MACE-MPA-0 (machine-learned potential) predicts that In₂BAlN₄ (space group I4̄) has a cell volume V (Z = 2) of 181.8 Å³.
SevenNet-l3i5 (machine-learned potential) predicts that tetragonal Rb₂KScF₆ has a unit cell volume of 382.0 Å³ and a number of atoms in the cell of 20.